Simulation summary

With r²SCAN, we obtain for tetragonal intermetallic GdNi2Sn2 (P4/nmm, No. 129) an average Bader volume of Gd of 18.7 Å3, an average Bader volume of Ni of 16.5 Å3 and an average Bader volume of Sn of 22.3 Å3.
With r²SCAN, we obtain for ScHf2Ni4Si4 (Immm) a Sc 3d partial density of states at the Fermi level per eV per Sc atom of 0.99, a Hf 5d partial density of states at the Fermi level per eV per Hf atom of 0.47, a Ni 3d partial density of states at the Fermi level per eV per Ni atom of 0.72 and a Si 3p partial density of states at the Fermi level per eV per Si atom of 0.28.